Computed values

1. CeCsSiS$_{4}$ (Pnma): r2SCAN+rVV10 unit-cell volume (28 atoms) 765.8 Å³, volume per atom 27.35 Å³
2. Hg$_{4}$MgTe$_{5}$ (I$\bar{4}$m2): PET-OMat-S (machine-learned potential) unit-cell volume 729.6 Å³, number of atoms in the cell 20
3. AsSO (I4/mmm): PBEsol unit-cell volume (Z = 4) 175.9 Å³, volume per atom 14.66 Å³
4. PbSiCSn (P3m1): r2SCAN unit-cell volume 89.48 Å³, number of formula units Z 1, volume per atom 22.37 Å³
5. ZrRu2O5 (C2/c): r2SCAN unit-cell volume (Z = 4) 365.1 Å³
6. NiAs-type nickel antimonide: MACE-MPA-0 (machine-learned potential) unit-cell volume (4 atoms) 71.00 Å³
7. SnCa$_{2}$Ba$_{4}$GeTe$_{8}$ (C2/m): r2SCAN unit-cell volume (32 atoms) 1197 Å³
8. Pd$_{2}$GeSi (P2$_{1}$/m): optB86b-vdW unit-cell volume 125.2 Å³, number of formula units Z 2
9. Al$_{2}$EuTe$_{4}$ (I422): PBE unit-cell volume (Z = 2) 463.1 Å³
10. Sn$_{2}$Al$_{3}$CoSc$_{3}$ (P$\bar{6}$2m): PBEsol unit-cell volume 167.0 Å³, number of atoms in the cell 9
11. Ga$_{3}$AlNi$_{2}$Y$_{2}$ (Cm): MACE-MPA-0 (machine-learned potential) unit-cell volume 279.8 Å³, number of atoms in the cell 16, volume per atom 17.49 Å³
12. RbNiPuBr6 (P-31c): r2SCAN+U unit-cell volume 664.2 Å³, number of formula units Z 2
13. Ni$_{2}$NbTi (Imma): r2SCAN unit-cell volume (Z = 4) 221.4 Å³, volume per atom 13.84 Å³
14. Ti$_{6}$NaO$_{12}$ (C2/m): r2SCAN unit-cell volume 455.2 Å³, number of formula units Z 2
15. AlNi$_{9}$As$_{2}$ (P4/mmm): r2SCAN unit-cell volume 133.0 Å³, number of formula units Z 1
16. BaVO$_{6}$P (P2$_{1}$/c): r2SCAN unit-cell volume (Z = 4) 496.8 Å³, volume per atom 13.80 Å³
17. NaCl-type vanadium monohydride: LDA unit-cell volume 58.08 Å³, number of formula units Z 4
18. selenium (P3$_{1}$21): PBE+D3(BJ) unit-cell volume (3 atoms) 73.33 Å³
19. TlEr (Pm$\bar{3}$m): r2SCAN unit-cell volume 54.15 Å³, number of formula units Z 1
20. Mn$_{2}$TiCrZr$_{2}$ (Cmcm): HSE06 unit-cell volume (24 atoms) 364.8 Å³
21. Ta$_{2}$BaP$_{2}$ (I4/mmm): PET-OMat-S (machine-learned potential) unit-cell volume 223.2 Å³, number of formula units Z 2, volume per atom 22.32 Å³
22. wurtzite InN (P63mc): r2SCAN unit-cell volume (4 atoms) 62.56 Å³
23. orthorhombic chromium monoboride: r2SCAN+D4 unit-cell volume (Z = 4) 65.44 Å³
24. Al$_{2}$ScLi$_{3}$C$_{3}$ (Imm2): r2SCAN unit-cell volume (Z = 2) 192.4 Å³
25. sodium chloride: r2SCAN unit-cell volume (Z = 4) 176.4 Å³, volume per atom 22.05 Å³
26. AlSbTe (Cmc21): r2SCANh unit-cell volume 850.1 Å³, number of atoms in the cell 24
27. Al$_{4}$InNiSc (P4/mmm): r2SCAN unit-cell volume 119.2 Å³, number of atoms in the cell 7
28. RbNaTe (F$\bar{4}$3m): r2SCAN unit-cell volume (12 atoms) 518.3 Å³
29. K2TeI3Br (Fmm2): r2SCAN unit-cell volume (Z = 4) 1196 Å³, volume per atom 42.70 Å³
30. MoSnO$_{4}$ (I4$_{1}$md): PBEsol unit-cell volume 282.6 Å³, number of formula units Z 4
31. Zn$_{3}$CdS$_{3}$O (Amm2): SevenNet-l3i5 (machine-learned potential) unit-cell volume (16 atoms) 325.3 Å³, volume per atom 20.33 Å³
32. Al$_{2}$NiLi (Fm$\bar{3}$m): LDA unit-cell volume 193.0 Å³, number of atoms in the cell 16